{"compound": "La2AgSn", "space_group": "Fm-3m", "method": "r2SCAN meta-GGA", "cell volume V (Z = 4) [Å³]": 472.6, "volume per atom [Å³]": 29.54}
{"compound": "Cu2NiSi", "space_group": "P2_1/m", "method": "r2SCAN meta-GGA", "cell volume V [Å³]": 89.36, "number of formula units Z": 2}